{"compound": "tetragonal ScBaGe", "space_group": "P4/nmm, #129", "method": "r2SCAN", "Curie temperature T_C [K]": 258, "mean-field ordering temperature [K]": 417, "Θ_CW [K]": 417, "energy span of the magnon dispersion [meV]": 454}